- C18H14Te in C2/c, no. 15: r²SCAN+rVV10 splitting of the top two valence bands 0.11 eV
- NaTl2PaSe4 in P2/m, no. 10: HSE06 hybrid DFT calculated E_gap 1.40 eV
- Pt3Ag2(10-11) surface in P-3m1, no. 164, t_film = 9.4 Å: HSE06 hybrid DFT calculated E_gap 0.00 eV
- K2BiNi3O8 in P-1, temperature: 300: Boltzmann equation in PET-OMat, on a structure that the potential relaxed and DFT didn't mean phonon thermal conductivity κ_ph at room temperature from the Peierls-Boltzmann equation with a learned interatomic potential 1.70 W/(m K), average isotopically pure lattice thermal conductivity at room temperature (BTE, machine-learning potential) 1.71 W/(m K), average phonon linewidth-to-frequency ratio at room temperature from the Boltzmann transport equation with a machine-learned interatomic potential 3.10 %, ratio of coherences' conductivity κ_C to total lattice thermal conductivity at room temperature (Boltzmann equation, machine-learned force field) 21.49 %, four-phonon scattering fraction for heat-carrying phonons at room temperature (BTE, MLIP) 7.9 %, phonon MFP at 50% of cumulative κ_L at room temperature from the Boltzmann transport equation with an MLIP 12.4 nm
- LaYCu2O2Te2 in P4mm, no. 99: HSE06 + SOC intrinsic σ/τ along the a axis at 900 K 0.00010 ×10¹⁸ per Ω m s, intrinsic c-axis conductivity per unit relaxation time (σ_c/τ) at T = 900 K 6.5e-05 ×10¹⁸ per Ω m s
- Sc3CuZn2 in P4/mmm, no. 123: r2SCAN meta-GGA Sc 3d partial density of states at the Fermi level per eV per Sc atom 0.96, Cu 3d partial density of states at the Fermi level per eV per Cu atom 0.10, Zn 3d partial density of states at the Fermi level per eV per Zn atom 0.017
- ScAg2Sb in P4/mmm, no. 123: rev-vdW-DF2 (remark: doubtful: it includes the strain energy of another functional's geometry) formation enthalpy -0.38 eV per atom
- BaAl2TiO6 in C2/c, no. 15: r2SCAN meta-GGA 2p orbital population per O atom (occupied states) 5.1, centroid of the occupied O 2p PDOS (E_VBM = 0) -2.06 eV
- cubic Sc2O3 in Ia-3, interstitial Ta: HSE06 hybrid DFT full width at half maximum of the emission band at room temperature for electron capture at charge +5 0.68 eV
- BaSr2Te3 in Immm, no. 71: r²SCAN+rVV10 atomic volume 39.1 Å3/atom
- Cd2Ga2Se5 in P21: r²SCAN+rVV10 calculated E_gap 1.75 eV
- Zn4Ga3Al in C2/m: r2SCAN meta-GGA ε″ (interband, 0.5 eV) 80, ε″ (interband, 0.75 eV) 79, ε″ (interband, 1 eV) 75, ε″ (interband, 1.25 eV) 68, ε″ (interband, 1.5 eV) 60, ε″ (interband, 2 eV) 37
- TlAgBiF6 in Cmmm, no. 65: HSE06 hybrid DFT calculated E_gap 2.63 eV
- a-AlN, interstitial N (N_i): HSE06 hybrid DFT (remark: this method missed its lab check in oxides; a learned potential made the glass; often inside a band) trap level σ over sites (vertical transition -2 → -3, energies from E_v) 0.41 eV
- PdS6I2 in P-1: r²SCAN+rVV10 E_above_hull 49 meV atom⁻¹, E_coh per atom 2.93 eV per atom, calculated density 3.95 g cm⁻³, formation energy per atom including spin-orbit coupling -0.062 eV per atom
- Mo6Fe3RhN2 in P21, no. 4: r2SCAN meta-GGA EFG V_zz (Rh) -0.78 ×10²¹ V/m², quadrupole asymmetry parameter for rhodium 0.81